{"formula": "rubidium superoxide", "sg": "Immm", "xc": "r2SCAN", "shear modulus G [GPa]": 11, "Young's modulus [GPa]": 28}
{"formula": "CsTlGeF6", "sg": "P312", "xc": "r2SCAN", "distance to the convex hull [meV atom⁻¹]": 58, "E_coh per atom [eV per atom]": 4.01, "calculated density [g cm⁻³]": 4.45, "heat of formation with spin-orbit effects included [eV per atom]": -2.659}
{"formula": "C9H7BrCuN3O2", "sg": "P-1", "xc": "r2SCAN and r2SCAN+rVV10", "static dielectric constant κ": 4.9}
{"formula": "brownmillerite Sr2In2O5", "sg": "Ima2", "xc": "r2SCAN", "remark": "without LO-TO splitting", "highest-frequency Γ mode without LO–TO splitting [1/cm]": 688}
{"formula": "Cu2TiGa", "sg": "Fm-3m", "xc": "r2SCAN", "shear modulus G [GPa]": 52.5, "Young's modulus [GPa]": 141, "Poisson's ratio": 0.34, "calculated density [g cm⁻³]": 7.67, "hydrostatic bulk modulus [GPa]": 151, "universal anisotropy index A^U": 4.3}
{"formula": "Ag2InGaTe2Se2", "sg": "C2", "case": "(110) surface, ending in Ag over Te, from the bulk band edges", "xc": "r2SCAN+rVV10", "VBM depth below vacuum [eV]": 5.30}
{"formula": "CaTiBr5", "sg": "C2/c", "xc": "N12", "remark": "doubtful", "average electron effective mass [m₀]": 3.64}
{"formula": "Si2CN4", "sg": "Aea2", "case": "ε_[100] = -2.4%, uniaxial", "xc": "PET-MAD-S 1.6 (machine-learned potential)", "total energy per atom referenced to zero strain [meV atom⁻¹]": 3.263, "uniaxial stress (+ tensile, − compressive) [GPa]": -3.385}
{"formula": "NaZnSiO3(OH)", "sg": "P212121", "xc": "r2SCAN", "distance to the convex hull [meV atom⁻¹]": 0.0, "E_coh per atom [eV per atom]": 4.78, "calculated density [g cm⁻³]": 3.27}
{"formula": "PtAg3Au4", "sg": "Immm", "xc": "r2SCAN", "Pt 5d orbital occupancy per atom": 9.2, "normalized first moment of the occupied Pt 5d projected density of states about EF [eV]": -2.34, "Ag 4d orbital occupancy per atom": 9.9, "normalized first moment of the occupied Ag 4d projected density of states about EF [eV]": -4.55, "Au 5d orbital occupancy per atom": 9.8, "normalized first moment of the occupied Au 5d projected density of states about EF [eV]": -4.28}
{"formula": "SrW2O7", "sg": "P21/c", "xc": "r2SCAN", "V/N [Å³ per atom]": 12.9}
{"formula": "C14H14Br2NbO4", "sg": "C2/c", "xc": "r2SCAN+rVV10", "hole effective mass along the b axis [m₀]": 34}
{"formula": "ZnInF4", "sg": "P1", "xc": "r2SCAN", "effective mass of holes at an angle of 11° to [1−10] [m₀]": 2.2, "effective mass of holes at an angle of 11° to [110] [m₀]": 3.3, "effective mass of holes at 5° to the ab-plane normal [m₀]": 35}
{"formula": "CoNi6Pd", "sg": "P4/mmm", "xc": "r2SCAN", "bare conduction-electron plasma energy Ep [eV]": 6.39, "smallest principal value of unscreened ħω_p [eV]": 6.20, "plasmonic quality factor −ε1/ε2 at 633 nm": 0.78, "solar absorptance of an opaque sample [%]": 26, "fraction of daylight transmitted by a 10-nm-thick film [%]": 20, "width of the energy range where the principal components of Re ε differ in sign [eV]": 0.00}
{"formula": "Co6Pd2B", "sg": "P4/mmm", "case": "double counting: fixed, bands: pbesol, kelvin: 600", "xc": "PBEsol+DMFT at 600 K with a fixed double counting", "magnetic-ion character at the poorer band edge in DMFT, set to 0 if gapless or if a wide band determines the gap [%]": 0.00, "site-averaged persistent magnetic moment μ_Co in DMFT [μ_B]": 1.25}
{"formula": "Y2Rh5Zn2Sn", "sg": "P4/mbm", "xc": "r2SCAN", "width of the energy range where the principal components of Re ε differ in sign [eV]": 0.00, "mean imaginary dielectric constant ε₂ due to interband transitions at wavelengths of 800 to 2500 nm": 30}
{"formula": "CeTbEr2N4", "sg": "P2/m", "xc": "r2SCAN", "distance between the nearest erbium and nitrogen atoms [Å]": 2.43, "distance between the nearest cerium and nitrogen atoms [Å]": 2.46, "distance between the nearest terbium and nitrogen atoms [Å]": 2.47}
{"formula": "C26H14F4I2N6", "sg": "P-1", "xc": "r2SCAN+rVV10", "C 2p orbital occupancy per atom": 2.7, "VBM-referenced center of mass of the occupied C 2p partial DOS [eV]": -5.16, "H 1s orbital occupancy per atom": 0.7, "VBM-referenced center of mass of the occupied H 1s partial DOS [eV]": -6.04, "N 2p orbital occupancy per atom": 3.2, "VBM-referenced center of mass of the occupied N 2p partial DOS [eV]": -4.86}
{"formula": "Ge2As2Te5", "sg": "P-3m1", "case": "electrons in the conduction band", "xc": "HSE06+SOC", "900 K Seebeck coefficient when doped to 1e+18 carriers per cubic centimeter [uV/K]": -49, "900 K Seebeck coefficient when doped to 1e+19 carriers per cubic centimeter [uV/K]": -150, "900 K Seebeck coefficient when doped to 1e+20 carriers per cubic centimeter [uV/K]": -253, "900 K Seebeck coefficient when doped to 1e+21 carriers per cubic centimeter [uV/K]": -126}
{"formula": "SbS2", "sg": "P21", "xc": "r2SCAN+rVV10", "minimum S–S interatomic distance [Å]": 2.06, "distance between the nearest antimony and sulfur atoms [Å]": 2.44}
{"formula": "dicobalt nitride", "sg": "Pnnm", "xc": "r2SCAN", "ε″ (interband, 0.5 eV)": 91, "ε″ (interband, 0.75 eV)": 60, "ε″ (interband, 1 eV)": 48, "ε″ (interband, 1.25 eV)": 43, "ε″ (interband, 1.5 eV)": 37, "ε″ (interband, 2 eV)": 26}
{"formula": "AgP3O8", "sg": "C2/m", "xc": "r2SCAN", "distance to the convex hull [meV atom⁻¹]": 42, "E_coh per atom [eV per atom]": 4.88, "calculated density [g cm⁻³]": 3.83}
{"formula": "CsKPb2Cl6", "sg": "R3", "xc": "r2SCAN+rVV10", "Cs 5p orbital occupancy per atom": 6.0, "VBM-referenced center of mass of the occupied Cs 5p partial DOS [eV]": -7.34, "K 3p orbital occupancy per atom": 6.0, "VBM-referenced center of mass of the occupied K 3p partial DOS [eV]": -12.72, "Pb 6s orbital occupancy per atom": 2.0, "VBM-referenced center of mass of the occupied Pb 6s partial DOS [eV]": -6.48}
{"formula": "Au2ZnSiS3Te", "sg": "Cm", "xc": "PBEsol", "calculated density [g cm⁻³]": 6.699, "mean nearest-neighbor separation [Å]": 2.292, "a [Å]": 8.347, "cell length b [Å]": 7.702, "c lattice constant [Å]": 6.770, "conventional unit cell angle β [°]": 125.9}
{"formula": "scandium arsenate", "sg": "I41/a", "xc": "MACE-MPA-0 (machine-learned potential)", "frequency of the lowest Γ-point optical mode (negative values denote imaginary frequencies) [1/cm]": 162.7}
{"formula": "Sc2Ni2Si", "sg": "Immm", "xc": "r2SCAN", "real relative permittivity (n² − k²) at 633 nm": -0.90, "dielectric loss factor ε″ at 633 nm wavelength": 17}
{"formula": "Rh3PtSn4", "sg": "Pm", "xc": "r2SCAN", "elastic stiffness constant C46 [GPa]": -1.8}
{"formula": "BaMnSb2", "sg": "I4/mmm", "xc": "r2SCAN+rVV10", "Ba 5d PDOS at EF (states/eV/Ba atom)": 0.14, "Mn 3d PDOS at EF (states/eV/Mn atom)": 0.011, "Sb 5s PDOS at EF (states/eV/Sb atom)": 0.010, "Sb 5p PDOS at EF (states/eV/Sb atom)": 0.16}
{"formula": "NaRuMo2O8", "sg": "C2/m", "xc": "r2SCAN+U", "V/N [Å³ per atom]": 14.6}
{"formula": "CrCoNiRh", "sg": "Pmmm", "xc": "r2SCAN", "modulus of the cobalt nuclear quadrupole coupling e²Qq/h [MHz]": 19.4, "highest Co NQR frequency [MHz]": 4.11, "Vzz at the Ni nucleus [×10²¹ V/m²]": -2.35, "Ni-site field-gradient asymmetry parameter": 0.94, "modulus of the nickel nuclear quadrupole coupling e²Qq/h [MHz]": 9.22, "highest Ni NQR frequency [MHz]": 5.24}
{"formula": "BaCuTeF", "sg": "P21/m", "xc": "r2SCAN+rVV10", "ΔEf [eV per atom]": -2.16}
{"formula": "Mg2HgCdSe4", "sg": "I-42m", "case": "F replacing Se", "xc": "r2SCAN+rVV10 with HSE06 band edges", "zero-phonon line (ZPL) for hole capture at q = -1 [eV]": 1.00, "E_rel (h⁺ capture at q = -1) [eV]": 0.55, "mean phonon energy Eph for capture of a hole by the -1 charge state [meV]": 15, "classical barrier for nonradiative hole capture in charge state -1 [eV]": 0.09, "PL peak position for radiative hole capture by the -1 charge state [eV]": 0.45, "FWHM at 300 K of the luminescence from hole capture by a centre of charge -1 [eV]": 0.40}